DFT results

MgSe3Zn2 (P3m1, #156) | PBE | unit cell volume 147.9 Å³ | number of atoms in the cell 6
As3B2Ga2Sb (Cm, #8) | PET-OMAD-S (machine-learned potential) | cell volume (Z = 2) 301.1 Å³